Formula, Space group, Functional, High-frequency dielectric constant ε∞ (r2SCAN)
TlCu2TaS4, "Ama2, orthorhombic", DFT (r2SCAN), 6.39
AgZnInSe3, "Cm, monoclinic", DFT (r2SCAN), 7.80
K2CuNbSe4, "Fddd, orthorhombic", DFT (r2SCAN), 5.06
KTlBr4, Pnna, DFT (r2SCAN), 3.54
Zn3Ge5Re4O6N10, Cm, DFT (r2SCAN), 7.10
barium tetragermanate (BaGe4O9), "P321, trigonal", DFT (r2SCAN), 3.24
TlSe-type thallium indium selenide, -, DFT (r2SCAN), 8.44
RbSrBiO3, "P213, cubic", DFT (r2SCAN), 3.16
MgAl2SiN4, Pmn21, DFT (r2SCAN), 4.14
SrPdTeO6, "P312, trigonal", DFT (r2SCAN), 4.36
potassium molybdate(VI) (K2MoO4), "C2/m, monoclinic", DFT (r2SCAN), 2.65
AgPS4, "P-1, triclinic", DFT (r2SCAN), 7.55
PbGa2O4, Ama2, DFT (r2SCAN), 3.86
MgHgZn2Se4, "I-42m, tetragonal", DFT (r2SCAN), 6.50